Computed values

We ran r2SCAN meta-GGA on V2Mo3Cr2 (space group C2/m) and found that its elastic shear modulus is 110 GPa, its elastic modulus (E) is 273 GPa, its Poisson's ratio is 0.24, its density ρ is 8.28 g/cm³, its bulk modulus −V(∂P/∂V) is 172 GPa and its A^U is 0.26.
When a disordered solid solution of Cu2Cd0.75Zn0.25GeS4 (space group #31) is calculated with HSE06 hybrid DFT, the calculated band gap is 1.70 eV.